Formula, Space group, Method, Result
hexagonal RbLi3Pt6, P-62m, DFT-PBE, unit-cell volume 197.0 Å³; number of atoms in the cell 10; volume per atom 19.70 Å³
monoclinic Ca2Mo3O8, Cm, DFT-r2SCAN, unit-cell volume (Z = 2) 322.1 Å³
hexagonal Sc3Sn5, P-62m, DFT-PBEsol, unit-cell volume 187.7 Å³; number of atoms in the cell 8
orthorhombic Mn2InB2, Cmmm, SevenNet-0 (machine-learned potential), unit-cell volume (10 atoms) 105.2 Å³; volume per atom 10.52 Å³
hexagonal Ti4Al3, P6/mmm, HSEsol, unit-cell volume (Z = 1) 110.1 Å³
Sr3Pt3Cu, C2/m, DFT-r2SCAN, unit-cell volume (Z = 4) 694.4 Å³
cubic Cd4SeS3, P-43m, DFT-r2SCAN, unit-cell volume 210.3 Å³; number of formula units Z 1; volume per atom 26.28 Å³
tetragonal Ti5Si3, I4/mcm, DFT-r2SCAN, unit-cell volume (32 atoms) 491.8 Å³